First-principles data

Within DFT (r2SCAN), Mg₃RhIn (Cmcm) is found to have an absorption of a small sphere in water (400 to 700 nm) of 16 μm²/μm³ and an absorption of a small sphere in water (700 to 1350 nm) of 5.0 μm²/μm³.
Within DFT (r2SCAN), Cs₂LaCu₃F₁₂ (R3̄m) is found to have a states at the Fermi level of 0.037 per eV per atom.
Li₃DyEr₂S₆ (C2/m) was studied in r²SCAN shifted to the HSE06 gap (remark: 4f levels left out), where its onset of direct absorption at 1 per μm equals 3.94 eV, its theoretical onset above band gap equals 1.05 eV, its onset of direct absorption at 10 per μm equals 4.00 eV, its direct absorption at 589 nm equals 0.00 per μm and its efficiency of an ideal solar cell 0.5 μm thick by direct absorption equals 0.0 %.
Within DFT (r2SCAN), Li₂MnSiO₄(O₂) (P2₁/m) is found to have a net moment of 0.00 μB per atom.
Within r²SCAN+SOC, Rb₂HfAs₂S₆ (P3̄) is found to have a r2SCAN gap with the coupling of 2.10 eV.
La₄NiAl₃ (Pmm2) was studied in r²SCAN+rVV10, where its theoretical band gap equals 0.00 eV.
Within DFT (r2SCAN), a dilute Fe dopant in α-tungsten silicide (remark: it replaces W) is found to have a heat of solution at saturation of 1.21 eV, a change of volume of -3.0 Å³ per solute atom and a solute moment of 2.0 μB.
A neutral V_Lu center in Lu₆WO₁₂ (R3̄) (lutetium-rich environment) was studied in DFT (r2SCAN), where its defect formation energy equals 13.26 eV.